Calculated properties

Sc2Cl3 (C2/m) by G0W0@r2SCAN → theoretical G0W0 band gap 1.28 eV